crystal & space group & functional & interband ε2 (0.5 eV) & interband ε2 (0.75 eV) & interband ε2 (1 eV) & interband ε2 (1.25 eV) & interband ε2 (1.5 eV) & interband ε2 (2 eV) \\
\hline
orthorhombic YNi$_3$B & Imma, No. 74 & DFT (r2SCAN) & 59 & 64 & 51 & 38 & 30 & 19 \\